Simulation summary

GW (G0W0@r2SCAN) predicts that Ag2CsCl2I (P21/m, monoclinic) has a calculated band gap Eg of 4.09 eV.
r2SCAN+rVV10 gives Au6Cs4S5 (P31m, trigonal) a gravimetric heat capacity at constant volume (298 K) of 0.188 J/g·K.
r2SCAN+rVV10 gives β-HgI2O6 a K0 of 47 GPa.
r²SCAN gives La2Ag3In (Fmmm) a ρλ along the worst axis of 18.7 ×10⁻¹⁶ Ω m².